Simulation summary

| compound | symmetry | functional | cell volume V (16 atoms) [Å³] |
|---|---|---|---|
| YScIn2N4 | C2/m | PBE | 209.4 |